r²SCAN run on La₂ZnRhO₆ (space group R-3) finished: solar absorptance at zero transmittance = 80 %, visible light transmittance of a 10 nm film = 78 %, average interband ε₂ between 800 and 2500 nm = 1.4
r2SCAN+rVV10 run on Sr₂EuSe₃ (space group P-3m1) finished: solar absorptance at zero transmittance = 83 %, visible light transmittance of a 10 nm film = 88 %, spectral width of the indefinite-permittivity range = 0.00 eV, average interband ε₂ between 800 and 2500 nm = 1.5
r2SCAN+rVV10 run on Ba₃Au₂Zn₂Sb₄ (space group P-3m1) finished: solar absorptance at zero transmittance = 59 %, visible light transmittance of a 10 nm film = 27 %, spectral width of the indefinite-permittivity range = 0.00 eV, average interband ε₂ between 800 and 2500 nm = 5.2
r²SCAN run on FrGaGe (space group P-6m2) finished: solar absorptance at zero transmittance = 63 %, visible light transmittance of a 10 nm film = 49 %, spectral width of the indefinite-permittivity range = 0.00 eV, average interband ε₂ between 800 and 2500 nm = 15
r2SCAN+U run on LiV₂F₆ (space group P4₂/mnm) finished: solar absorptance at zero transmittance = 93 %, visible light transmittance of a 10 nm film = 100 %, spectral width of the indefinite-permittivity range = 0.10 eV, average interband ε₂ between 800 and 2500 nm = 0.68
r²SCAN run on zinc germanium arsenide (ZnGeAs₂) (space group P-4m2) finished: solar absorptance at zero transmittance = 65 %, visible light transmittance of a 10 nm film = 49 %, spectral width of the indefinite-permittivity range = 0.00 eV, average interband ε₂ between 800 and 2500 nm = 5.3
r²SCAN run on ScNiP (space group Pnma) finished: solar absorptance at zero transmittance = 50 %, visible light transmittance of a 10 nm film = 23 %, spectral width of the indefinite-permittivity range = 0.00 eV, average interband ε₂ between 800 and 2500 nm = 21
r2SCAN+U run on MnNpO₄ (space group Cmmm) finished: solar absorptance at zero transmittance = 77 %, visible light transmittance of a 10 nm film = 76 %, spectral width of the indefinite-permittivity range = 0.31 eV, average interband ε₂ between 800 and 2500 nm = 4.7